Calculated properties

Formula  Symmetry  System  Method  Average Mössbauer isomer shift (IS) referenced to InSb [mm/s]
Sc5Sb2  Cmcm  121Sb Mössbauer spectrum  r²SCAN  2.03
Sb$_{4}$Se$_{3}$SI$_{4}$  Pm, #6  121Sb Mössbauer spectroscopy  r2SCAN+rVV10  -6.32
Ba3Pt2Sb4  C2/m  121Sb Mössbauer spectrum  r2SCAN+rVV10  0.32
BiSbTe$_{2}$  P3m1, #156  121Sb Mössbauer spectroscopy  r2SCAN+rVV10  -5.18
Ca2Ni4IrSb3  P-4m2  121Sb Mössbauer spectrum  r²SCAN  1.97